First-principles data

We ran DFT-r2SCAN on TiCoRuZn in P4mm and found that its largest sphere-integrated spin magnetic moment is 1.23 μB.